* AlRu (space group No. 123): r2SCAN+SOC unit cell volume 26.53 Å³, number of formula units Z 1, volume per atom 13.27 Å³
* YTaN2O (space group P4mm): PET-MAD-S 1.6+D3(BJ) (machine-learned potential) (remark: doubtful: it relaxed to a cell whose proportions differ from the given one's by over 8%) unit cell volume 67.03 Å³, number of formula units Z 1, volume per atom 13.41 Å³
* Cs2N2Te (space group No. 166): DFT (PBEsol) unit cell volume (hexagonal axes, 15 atoms) 512.0 Å³, volume per atom 34.14 Å³
* Nb2SnTa (space group No. 131): DFT (r2SCAN) unit-cell volume 148.9 Å³, number of atoms in the cell 8, volume per atom 18.61 Å³
* As2GeKNa (space group No. 46): DFT (LDA) unit-cell volume (20 atoms) 535.5 Å³
* AcRb2Se4U (space group No. 10): r2SCAN+rVV10 unit cell volume 272.8 Å³, number of atoms in the cell 8
* LiHfGeTaO6 (space group R3m): DFT (r2SCAN) unit cell volume (hexagonal axes) 396.9 Å³, number of atoms in the cell 30, volume per atom 13.23 Å³
* In2TiZn (space group No. 123): TM unit-cell volume 72.50 Å³, number of atoms in the cell 4
* CdHgSn2S4 (space group I-42m): DFT (r2SCAN) unit cell volume 474.9 Å³, number of atoms in the cell 16
* Al3Ba3Ga3O12SrTe (space group No. 161): DFT (r2SCAN) volume of the unit cell (hexagonal axes, Z = 6) 2714 Å³
* CaIn2Te4 (space group No. 97): DFT (r2SCAN) unit-cell volume 485.0 Å³, number of formula units Z 2
* CsOsP (space group No. 129): r2SCAN+rVV10 volume of the unit cell (6 atoms) 194.0 Å³, volume per atom 32.33 Å³